We ran r²SCAN on the Ta-Ga compound Ta<sub>5</sub>Ga<sub>3</sub> (space group I4/mcm) and found that its nearest neighbours (Ga–Ga) is 2.55 Å, its nearest neighbours (Ta–Ta) is 2.55 Å and its nearest neighbours (Ta–Ga) is 2.71 Å.
We ran r²SCAN with HSE06 band edges on substitutional N on the O site (N<sub>O</sub>) in SiP<sub>2</sub>O<sub>7</sub> (space group P6<sub>3</sub>/m) (site 2c at 1/3 2/3 0.25) and found that its zero phonon line (electron capture at charge 0) is 5.64 eV, its relaxation energy (electron capture at charge 0) is 1.52 eV, its mean phonon energy (electron capture at charge 0) is 104 meV, its classical barrier to nonradiative capture (electron capture at charge 0) is 2.77 eV, its emission peak if radiative (electron capture at charge 0) is 4.11 eV and its emission width at 300 K (electron capture at charge 0) is 0.95 eV.
When interstitial Cl in amorphous La2Hf2O7 is calculated with HSE (remark: this method failed its lab check; a learned potential made the glass), the standard deviation over sites of the transition level above valence band (0/-1) is 0.31 eV.
When BiNbSbSe<sub>6</sub> (space group P-1) is calculated with r²SCAN+rVV10, the density is 6.07 g/cm³, the energy above competing phases is 68 meV/atom and the cohesive energy is 3.64 eV/atom.